Computed values

formula; space group; theory; remark; result
CoInZrS3 (cobalt indium zirconium sulfide); No. 63; r2SCAN meta-GGA; -; average cobalt spin moment with its induced spin polarisation included 1.92 μ_B
Cs2CoBr2F2; C2/m; r²SCAN+U+rVV10; -; average cobalt spin moment with its induced spin polarisation included 3 μ_B
Ni2GeF8; No. 12; r²SCAN+U; -; average nickel spin moment with its induced spin polarisation included 2 μ_B
SrLa3NiCoO8; No. 6; r²SCAN+U; -; "average nickel spin moment with its induced spin polarisation included 2 μ_B; average cobalt spin moment with its induced spin polarisation included 2 μ_B"
Mn3Ir intermetallic; No. 194; r2SCAN meta-GGA; -; average manganese spin moment with its induced spin polarisation included 3.91 μ_B
Cs3Tl3VBr8 (cesium thallium vanadium bromide); No. 166; r²SCAN+U+rVV10; -; average vanadium spin moment with its induced spin polarisation included 3 μ_B
Li3FeO4 (lithium iron oxide); No. 13; r²SCAN+U; -; average iron spin moment with its induced spin polarisation included 3 μ_B
Ba5Ru2O9(O2); No. 15; r2SCAN meta-GGA; The state that began with all its spins parallel has moments of quite other sizes, and lies 264 meV per spin above this order in r2SCAN, which is far more than in the model. So its spins don't follow the model, and none of these values can be relied on; average ruthenium spin moment with its induced spin polarisation included 2.87 μ_B
La2CoGe (lanthanum cobalt germanide); No. 11; r2SCAN meta-GGA; -; average cobalt spin moment with its induced spin polarisation included 0.95 μ_B
CuCo2Cl6 (copper cobalt chloride); No. 15; r²SCAN+U+rVV10; -; "average copper spin moment with its induced spin polarisation included 1 μ_B; average cobalt spin moment with its induced spin polarisation included 3 μ_B"
La2NiScO6 (lanthanum nickel scandium oxide); No. 14; r²SCAN+U; -; average nickel spin moment with its induced spin polarisation included 1 μ_B
KVHSe2O7; No. 11; r²SCAN+U; -; average vanadium spin moment with its induced spin polarisation included 1 μ_B
Ni2NbBO6; No. 62; r²SCAN+U; -; average nickel spin moment with its induced spin polarisation included 2 μ_B
Li6Fe2O7 (lithium iron oxide); No. 2; r2SCAN meta-GGA; -; average iron spin moment with its induced spin polarisation included 3.76 μ_B
Mn2FeAlO6 (manganese iron aluminum oxide); No. 1; r2SCAN meta-GGA; -; average iron spin moment with its induced spin polarisation included 4.75 μ_B
BaLaFeTiO6; No. 216; r²SCAN+U; -; average iron spin moment with its induced spin polarisation included 5 μ_B